DFT results

Formula; Space group; System; Theory; Remark; Result; lab value
EuTiF6; Fm-3m; -; DFT (r2SCAN); -; "principal component of the electric field gradient at the europium site 0.00 ×10²¹ V/m²; principal component of the electric field gradient at the titanium site 0.00 ×10²¹ V/m²; principal component of the electric field gradient at the fluorine site 5.84 ×10²¹ V/m²; η of the EFG at F 0.00"; -
CuEr₂Ge₄O₁₂; #2; -; r2SCAN+U; -; Cu local moment (4f moments not included) 0.74 μB; -
Hf₂Sc₈N₉; #166; -; DFT (r2SCAN); -; magnetic moment per atom 0.00 μ_B/atom; -
Tb5Ga3; I4/mcm; -; DFT (r2SCAN); -; "average Bader volume of Tb 22.1 Å^3; average Bader volume of Ga 32.1 Å^3"; -
NbBiO₄; #36; ε_[010] = +1%, uniaxial; PET-OMat-S (machine-learned potential); -; "strain energy 0.324 meV/atom; tension-positive uniaxial stress 0.734 GPa"; -
PtY₂Te; #166; -; r2SCAN+rVV10; -; B0 73 GPa; -
CdP₄; #14; -; r2SCAN with spin–orbit coupling; The undoped crystal's own electrons and holes change the coefficient by 10 μV/K or more up to 10¹⁹ per cm³ at 900 K, and the second set's often at heavier doping and lower temperature too. Those values hang on the gap, and on giving electrons and holes the same relaxation time. r2SCAN usually makes a gap too narrow. HSE06 gives these bands a gap of 1.03 eV; "intrinsic S(300 K) along the σ_max axis 761 uV/K; intrinsic S(600 K) along the σ_max axis 465 uV/K; intrinsic S(900 K) along the σ_max axis 365 uV/K; 300 K undoped thermopower along the axis of second-highest σ 462 uV/K; 600 K undoped thermopower along the axis of second-highest σ -332 uV/K; 900 K undoped thermopower along the axis of second-highest σ -223 uV/K"; -
Fe2P-type Pd₂Si; -; -; vdW-DF2; -; "cell parameter a 6.671 angstrom; lattice parameter c 3.701 angstrom"; a = 6.528, c = 3.437 Å (Fe2P type)
Zn₁₁AgHf; #12; -; DFT (r2SCAN); -; "second-order elastic constant C44 78.3 GPa; second-order elastic constant C55 64.1 GPa; second-order elastic constant C66 64.2 GPa; second-order elastic constant C15 -1.1 GPa; second-order elastic constant C25 1.9 GPa; second-order elastic constant C35 -4.6 GPa"; -
Sc2AsSb; R-3m; (11-20) surface, 3.9 Å film; hybrid DFT (HSE06); -; CBM depth below vacuum 3.75 eV; -
BN; F-43m; C on N's site next to interstitial H; DFT (r2SCAN); -; metastable trap level Et − Ev (-/2-) 4.23 eV; -
Ni₅Mn; #38; -; DFT (r2SCAN); -; N(EF) 0.89 per eV per atom; -